Simulation summary

cubic NdSe(100)/InSe(0001) (P-6m2) junction | r2SCAN+rVV10 (remark: this method failed a lab check: work of separation) | work of separation: 0.91 J m-2